Calculated properties

Ca₅Ga₂N₄ [Cmce] by r2SCAN meta-GGA → volume of the unit cell (Z = 4) 766.2 Å³
Mg2NiAg [P4/mmm] by BEEF-vdW → volume of the unit cell 66.83 Å³, number of formula units Z 1
La₃In₅O₁₂ [Ia-3d] by r2SCAN meta-GGA → volume of the unit cell (Z = 8) 2389 Å³, volume per atom 14.93 Å³
Cu₂ZnGeSe₂STe [P1] by GAM → volume of the unit cell (Z = 1) 194.7 Å³
Rh5IrGa6 [Immm] by r2SCAN meta-GGA → volume of the unit cell (Z = 2) 326.2 Å³, volume per atom 13.59 Å³
RbNaAuAs [Ama2] by r2SCAN+D4 → volume of the unit cell 451.0 Å³, number of formula units Z 4
HfZr₃O₈ [R-3m] by PET-OMat-S (machine-learned potential) → volume of the unit cell (hexagonal axes) 399.4 Å³, number of formula units Z 3
LaPrNi8Ru2 [C222] by r2SCAN meta-GGA → volume of the unit cell 354.7 Å³, number of atoms in the cell 24
Ga₂SiTe [I-42d] by HSEsol → volume of the unit cell 404.2 Å³, number of formula units Z 4
Pb₂SnZnTe₄ [Pm] by PET-OMat-S (machine-learned potential) → volume of the unit cell (8 atoms) 315.7 Å³
GeSi₄C₅ [P3m1] by r2SCAN meta-GGA → volume of the unit cell 106.4 Å³, number of atoms in the cell 10
V₃Mn₃Pb₂ [Pm] by MACE-MPA-0 (machine-learned potential) → volume of the unit cell 129.1 Å³, number of atoms in the cell 8
K₂CaSnSe₄ [I-42m] by r2SCAN+rVV10 → volume of the unit cell 459.0 Å³, number of atoms in the cell 16
Mg2CrMoO8 [Amm2] by PBE+U → volume of the unit cell 317.9 Å³, number of atoms in the cell 24
W₄Se₃STe₄ [Cm] by PET-OMAD-S+D3(BJ) (machine-learned potential) → volume of the unit cell (24 atoms) 503.1 Å³
Ba₂Mg₂As₂O [I4/mmm] by MACE-MPA-0 (machine-learned potential) → volume of the unit cell (14 atoms) 334.7 Å³
ScIn₃Se₆ [I4₁/amd] by r2SCAN+rVV10 → volume of the unit cell 2141 Å³, number of atoms in the cell 80
Sr₂Ni₃ [P-3m1] by r2SCAN meta-GGA → volume of the unit cell 125.2 Å³, number of atoms in the cell 5
GaRuO₄ [P2₁/c] by r2SCAN meta-GGA → volume of the unit cell (12 atoms) 124.0 Å³
ZrSi [F-43m] by DFT (PBEsol) → volume of the unit cell 217.9 Å³, number of formula units Z 4, volume per atom 27.24 Å³
hcp V [P6₃/mmc] by r2SCAN meta-GGA → volume of the unit cell 27.36 Å³, number of atoms in the cell 2
CsBC [P-6m2] by r2SCAN meta-GGA → volume of the unit cell (3 atoms) 45.43 Å³
InGa₂BN₄ [P3m1] by DFT-LDA → volume of the unit cell (Z = 1) 85.72 Å³, volume per atom 10.71 Å³
RhPtAl2 [Fm-3m] by r2SCAN meta-GGA → volume of the unit cell 220.8 Å³, number of formula units Z 4
Sn4Se3S [Cm] by rev-vdW-DF2 → volume of the unit cell (16 atoms) 420.3 Å³
anatase-type ZrO₂ by r2SCAN meta-GGA → volume of the unit cell 172.1 Å³, number of atoms in the cell 12
CaMg₂Zn₁₀ [Fmmm] by r2SCAN meta-GGA → volume of the unit cell (Z = 4) 865.8 Å³
B2 MgLi [Pm-3m] by MEAM (force field) → volume of the unit cell 39.55 Å³, number of atoms in the cell 2
Heusler Co2FeGe [Fm-3m] by r2SCAN meta-GGA → volume of the unit cell (16 atoms) 185.4 Å³, volume per atom 11.59 Å³
TaTeSe [R3m] by optB86b-vdW → volume of the unit cell (hexagonal axes) 220.0 Å³, number of formula units Z 3
Ti₆Si₂BC [C2/m] by DFT (PBEsol) → volume of the unit cell (Z = 2) 271.3 Å³, volume per atom 13.57 Å³
wakefieldite (YVO₄) by PET-OMAD-S (machine-learned potential) → volume of the unit cell (Z = 4) 315.2 Å³